Calculated properties

Q: What does r²SCAN give for russellite bismuth tungstate (at T = 300 K)?
A: The third- to second-order force ratio F3/F2 in percent at classical thermal displacements is 14, the percentage of the inverse lifetime of heat-carrying phonons due to four-phonon collisions is 12 and the off-diagonal contribution to lattice thermal conductivity in percent is 29.